First-principles data

Co2PaOsO8 (Cmmm), Mössbauer signal from 189Os nuclei
functional: r2SCAN meta-GGA
Os isomer shift relative to a ¹⁸⁹Ir source: -1.19 mm/s

Rb6OsP4 (P6_3mc), Mössbauer signal from 189Os nuclei
functional: r2SCAN+rVV10
Os isomer shift relative to a ¹⁸⁹Ir source: -1.27 mm/s

Rb6OsF12 (R-3), Mössbauer signal from 189Os nuclei
functional: r2SCAN meta-GGA
Os isomer shift relative to a ¹⁸⁹Ir source: 0.22 mm/s

Na2Li2OsO6 (P-31m), Mössbauer signal from 189Os nuclei
functional: r2SCAN meta-GGA
Os isomer shift relative to a ¹⁸⁹Ir source: -2.81 mm/s